Computed values

r2SCAN+U gives tetragonal Cr8 Fe3 Mg1 O16 (space group P-4m2) (at 300 K) a lattice thermal conductivity within one 100 nm grain (a) of 8.0 W/(m K), a lattice thermal conductivity within one 100 nm grain (b) of 8.0 W/(m K) and a lattice thermal conductivity within one 100 nm grain (c) of 7.5 W/(m K).